Computed values

Compound & Space group & Case & Functional & Remark & Result \\
\hline
RbCaF3 (110)/cubic CdSe (110) junction & - & - & r²SCAN+rVV10 & - & work of separation 0.730 J/m²; shortest distance across 2.24 Å; interface dipole -0.166 eV \\
Cr2TiTe4 & C2/m & - & r²SCAN+rVV10 & metallic, and in good metals electrons carry most of the heat & electronic thermal conductivity by Wiedemann Franz at 300 K (PBEsol) 7.3 W/(m K); bulk over shear modulus 1.62; longitudinal sound speed 4.11 km/s; transverse sound speed 2.39 km/s; mean sound speed 2.66 km/s; Debye temperature 271 K; minimum lattice thermal conductivity 0.58 W/(m K) \\
trirutile-type magnesium bismuthate & - & CB electrons & r²SCAN+SOC & The undoped crystal's own electrons and holes change the coefficient by 10 μV/K or more up to 10¹⁸ per cm³ at 300 K, up to 10¹⁹ at 600 K and up to 10¹⁹ at 900 K, and the second set's often at heavier doping and lower temperature too. Those values hang on the gap, and on giving electrons and holes the same relaxation time. r2SCAN usually makes a gap too narrow. HSE06 gives these bands a gap of 1.09 eV & Seebeck coefficient at 600 K (doping 1e+18 per cm³) -148 μV/K; Seebeck coefficient at 600 K (doping 1e+19 per cm³) -151 μV/K; Seebeck coefficient at 600 K (doping 1e+20 per cm³) -62 μV/K \\
CuAu-type InGaAs2 & - & Zn-C pair (ZnGa–CAs), ordered alloy structure & HSE06 & - & binding energy (positive if they attract) (C_As(-1) + Zn_Ga(-1) → C_As–Zn_Ga(-2)) -0.40 eV \\
C14H20Co3N22O10 & P-1 & - & r²SCAN+rVV10 & - & net moment 0.1 μB per atom \\
Ta4Nb3Fe & P4/mmm & - & r2SCAN & - & states at the Fermi level per eV per atom of its element (Ta 5d) 0.86; states at the Fermi level per eV per atom of its element (Nb 4d) 1.01; states at the Fermi level per eV per atom of its element (Fe 3d) 0.60 \\
AuS2TaO7 & Cmcm & at the lattice parameters of AgS2TaO7 & HSE06+D3(BJ) & - & calculated smallest direct gap 2.924 eV; median energy of the optical transitions 9.100 eV \\
RbCuO & I4/mmm & - & r2SCAN & - & elastic constant (C11) 52.3 GPa; elastic constant (C12) 23.5 GPa; elastic constant (C13) 16.8 GPa; elastic constant (C33) 58.8 GPa; elastic constant (C44) 6.9 GPa; elastic constant (C66) 19.0 GPa \\
NbFe4Au & F-43m & - & r2SCAN & - & net moment 1.4 μB per atom \\
Cu (100)/BaS (100) junction & - & - & r²SCAN+rVV10 & this method failed a lab check: work of separation & work of separation 0.888 J/m² \\
Cu2MgSiS4 & Pmn21 & interstitial H, in the growth that favours it most & r²SCAN with HSE06 band edges & - & formation energy with Fermi level at valence band top (charge +1) 0.84 eV; formation energy with Fermi level at valence band top (charge -1) 3.35 eV \\
Ba2As2O5 & P21/c & - & r2SCAN & - & distance to the next valence band 0.00 eV \\
CaCrCuAs2 & I-4m2 & - & r2SCAN & - & nearest neighbours (Cr–As) 2.46 Å; nearest neighbours (Cu–As) 2.46 Å; nearest neighbours (Ca–As) 3.23 Å \\
Zr5AlSn2(110) surface & I4/mcm & 2 Zr termination above Sn & r2SCAN & - & work function 3.6 eV \\
Au2InO4 & I41/a & at the lattice parameters of Cu2InO4 & PBEsol & - & lowest optical phonon at the zone centre (negative if imaginary) 104.2 cm⁻¹ \\
SrMg3SnN4 & Cm & - & r2SCAN & - & net moment 0.0 μB per atom \\
Mg3PdAg & Cmcm & - & r2SCAN & - & energy of formation -0.4 eV per atom \\
antiperovskite Sr3NBi & - & Si on the N site (SiN), 1 in every 7 substituted & r2SCAN & - & lattice constant a 5.314 Å; mean distance from the doped site to its 6 nearest neighbours 2.890 Å; change in volume per atom 5.328 % \\
C18H14O2Se2 & P-1 & - & LDA & doubtful: it includes the strain energy of another functional's geometry & energy of formation 0.0 eV per atom \\
HfTiZn6 & P-6m2 & - & r2SCAN & - & interband ε2 (3 eV) 17; interband ε2 (5 eV) 13 \\
YCrW2O8 & P2/c & - & r²SCAN+U & - & energy above hull 82 meV/atom; density 7.50 g/cm³ \\
WMn2Pt & P4/mmm & +1.6% uniaxial strain along [110], other dimensions held & PBEsol+DMFT & - & largest lasting moment of a d shell in the paramagnet 1.128 μB; largest instantaneous moment of a d shell 2.274 μB; mass enhancement of the quasiparticles 2.436 \\
MgCu2 (100)/cubic ZnS (110) junction & - & - & r²SCAN+rVV10 & this method failed a lab check: work of separation & work of separation 1.16 J/m² \\
barium indate (Ba2In2O5) & Ima2 & N on the O site (NO), site 4b, x/a = 0.25, y/b = 0.63, z/c = 0.37 & r²SCAN with HSE06 band edges & - & zero phonon line (hole capture at charge -1) 1.41 eV; relaxation energy (hole capture at charge -1) 0.69 eV; mean phonon energy (hole capture at charge -1) 46 meV; lower bound on the Huang Rhys factor (hole capture at charge -1) 15.0; classical barrier to nonradiative capture (hole capture at charge -1) 0.19 eV; emission peak if radiative (hole capture at charge -1) 0.72 eV \\